Simulation summary

MS-PBEl gives orthorhombic CHf<sub>3</sub>N<sub>3</sub>Nb (Amm2) ((001) biaxial strain, ε<sub>∥</sub> = -1.5%, ε<sub>⊥</sub> = 0) an electronic density of states near the Fermi level (within about 0.2 eV) of 0.280 states/eV per atom.